Calculated properties

When VTi<sub>3</sub> [Fm-3m, no. 225] is calculated with WC (remark: doubtful), the total spin moment is 0.09 μB per formula unit. When Nb<sub>4</sub>WC<sub>5</sub> [I4/m, no. 87] is calculated with DFT (r2SCAN), the total spin moment is 0.00 μB per formula unit. When Hf<sub>11</sub>N<sub>12</sub> [P-1, no. 2] is calculated with r2SCAN+rVV10, the total spin moment is 0.00 μB per formula unit. When YFe5 [P6/mmm] is calculated with DFT-PBEsol, the total spin moment is 9.20 μB per formula unit. When Ba<sub>3</sub>Al<sub>2</sub>Sb<sub>4</sub> [Pnnm, no. 58] is calculated with DFT (r2SCAN), the total spin moment is 0.00 μB per formula unit. We ran hybrid DFT (HSE06) on La<sub>31</sub>IrO<sub>48</sub> [R-3, no. 148] and found that its total spin moment is 0.00 μB per formula unit. We ran r2SCAN+rVV10 on WOI<sub>2</sub> [Cmce, no. 64] and found that its total spin moment is 0.00 μB per formula unit. We ran DFT (r2SCAN) on Na<sub>3</sub>BO<sub>3</sub> [Cmc2<sub>1</sub>, no. 36] and found that its total spin moment is 0.00 μB per formula unit.